Within r2SCANh, O<sub>6</sub>SbTiY in P312 is found to have a net magnetic moment of 0.00 μB per formula unit.
ClCrO in Pmmn was studied in r2SCAN+U+rVV10 (remark: the magnetic order is undecided), where its net magnetic moment equals 3.0 μB per formula unit.
Within r2SCAN meta-GGA, rock-salt NiO is found to have a net magnetic moment of 0.00 μB per formula unit.
Bi<sub>3</sub>CuTi<sub>5</sub> in P6<sub>3</sub>/mcm was studied in r2SCAN meta-GGA, where its net magnetic moment equals 0.00 μB per formula unit.
Within HISS, CsF<sub>6</sub>Os in R-3m (remark: other calculations of this phase find no net moment) is found to have a net magnetic moment of 3.00 μB per formula unit.
CaCr<sub>2</sub>Se<sub>4</sub> in P2/m was studied in r2SCAN meta-GGA (remark: the magnetic order is undecided), where its net magnetic moment equals 6.00 μB per formula unit.
Within B3LYP, ClCu in F-43m is found to have a net magnetic moment of 0.00 μB per formula unit.
HfPt4Cu in P4/mmm was studied in DFT (PBE), where its net magnetic moment equals 0.00 μB per formula unit.
Within r2SCAN meta-GGA, LiTiSi2O6 in C2/c (remark: the magnetic order is undecided) is found to have a net magnetic moment of 1.0 μB per formula unit.
Th6MgZnC2 in Fm-3m was studied in r2SCAN meta-GGA, where its net magnetic moment equals 0.00 μB per formula unit.
Within PBE+U, kotoite-type B<sub>2</sub>Mn<sub>3</sub>O<sub>6</sub> is found to have a net magnetic moment of 0.00 μB per formula unit.
Within r2SCAN meta-GGA, full-Heusler Co<sub>2</sub>FeSn is found to have a net magnetic moment of 6.0 μB per formula unit.
NbO<sub>9</sub>TiW in P3m1 was studied in r2SCAN meta-GGA (remark: doubtful; another spin order may be lower), where its net magnetic moment equals 3.0 μB per formula unit.
Within r2SCAN meta-GGA, ScAsS in P-3m1 is found to have a net magnetic moment of 0.00 μB per formula unit.
Cl<sub>2</sub>Tl in I4<sub>1</sub>/a was studied in r2SCAN+rVV10, where its net magnetic moment equals 0.00 μB per formula unit.
Cu<sub>2</sub>Sb<sub>2</sub>Y in Cmcm was studied in r2SCAN+rVV10, where its net magnetic moment equals 0.00 μB per formula unit.
Cl<sub>2</sub>Hg<sub>5</sub>O<sub>4</sub> in C2/m was studied in r2SCAN+D4, where its net magnetic moment equals 0.00 μB per formula unit.
Y2FeCo2 in Immm was studied in r2SCAN meta-GGA, where its net magnetic moment equals 0.00 μB per formula unit.
Cd2PdO4 in P4122 was studied in r2SCAN meta-GGA, where its net magnetic moment equals 0.00 μB per formula unit.
Fe<sub>3</sub>MnW<sub>2</sub> in P6<sub>3</sub>/mmc was studied in r2SCAN meta-GGA, where its net magnetic moment equals 2.13 μB per formula unit.
Within r2SCAN+U, MnNbO<sub>4</sub> in Pc is found to have a net magnetic moment of 0.00 μB per formula unit.
Nb<sub>2</sub>Se<sub>6</sub>Ta in C2/m was studied in r2SCAN+rVV10, where its net magnetic moment equals 0.00 μB per formula unit.
Ca<sub>2</sub>Hf<sub>2</sub>O<sub>7</sub>Sr in Cmc2<sub>1</sub> was studied in HSE06 hybrid DFT, where its net magnetic moment equals 0.00 μB per formula unit.
Ge<sub>3</sub>N<sub>4</sub>Y<sub>2</sub> in P-3m1 was studied in r2SCAN meta-GGA, where its net magnetic moment equals 0.00 μB per formula unit.